Simulation summary

We ran r²SCAN + SOC on VFe4Rh (space group Cmmm) and found that its spin magnetization is 1.47 T.
We ran r²SCAN + SOC on Co2LaP2 (space group P4/nmm) and found that its spin magnetization is 0.14 T. When Co2LaP2 (tetragonal, I4/mmm) is measured, the saturation moment per atom is 0.156 μB (magnetic measurement).
When Fe8W3Ti (space group P3m1) is calculated with r²SCAN + SOC, the spin magnetization is 1.46 T.
When Zn2NiMn (space group Fm-3m) is calculated with r²SCAN + SOC, the spin magnetization is 0.87 T.
We ran r²SCAN + SOC on Hf2VPd9 (space group P4/mmm) and found that its spin magnetization is 0.11 T.
We ran r²SCAN + SOC on ZrFeGa (space group Imma) and found that its spin magnetization is 0.36 T.
We ran r²SCAN + SOC on GaFe6B2 (space group Immm) and found that its spin magnetization is 1.79 T.
We ran r²SCAN + SOC on CuNi (space group Pmmn) and found that its spin magnetization is 0.29 T.
We ran r²SCAN + SOC on Pt2Fe (space group C2/m) and found that its spin magnetization is 1.08 T.
We ran r²SCAN + SOC on brackebuschite (Pb2MnV2O9H) and found that its spin magnetization is 0.24 T.